DFT results

HSE06 predicts that RaAsF [Cmcm, orthorhombic] has a calculated band gap with spin-orbit coupling of 0.00 eV.

HSE06 predicts that AgRbO2 [Pmmm, orthorhombic] (on the lattice of KAgO2) has a calculated smallest direct gap of 3.004 eV.

r²SCAN + SOC gives Co7Hf2 [Fmmm, orthorhombic] a magnetic anisotropy constant of 2.24 MJ/m³, a magnetic anisotropy energy of 0.23 meV per magnetic atom, a magnetic anisotropy field of 5.7 T, a magnetic hardness parameter of 1.71, a bound on the energy product of 192 kJ/m³ and a spin magnetisation of 0.98 T.

r2SCAN predicts that CrZn2N3 [Cmc2_1, orthorhombic] (remark: may be too low, without LO-TO splitting) has a highest phonon frequency of 854 cm-1.

r2SCAN predicts that Zn4MnSe5 [Cm] has a bulk modulus of 62 GPa.

r²SCAN+rVV10 predicts that amorphous Ga51Si29W20 oxide (remark: a learned potential made the glass) has a density of 4.28 g/cm³.

r²SCAN+rVV10 predicts that C20H18CoN6O10 [P-1, triclinic] has a mean spins with what they induce (Co) of 3 μB.

PBEsol gives SnGe [Imm2, orthorhombic] a formation energy of 0.0 eV/atom.

r2SCAN predicts that the (10-14) surface plane of Ti4Ag2O9 [P-3c1, trigonal] has a surface ionization energy of 5.9 eV.

r2SCAN gives Pu2RbF8 [C2/m, monoclinic] a formation energy of -3.9 eV/atom.

HSE06 predicts that Ba4NaSb3O12 [Im-3m, cubic] has a calculated band gap with spin-orbit coupling of 3.58 eV.

HSE06 predicts that PtTa [P4/mmm, tetragonal] (remark: doubtful: it includes the strain energy of another functional's geometry) has a formation energy of -0.8 eV/atom.